Calculations on Hf2RuAl3 intermetallic [P6_3/mmc] with DFT-HSE06 yield a calculated VBM–CBM gap of 0.0 eV.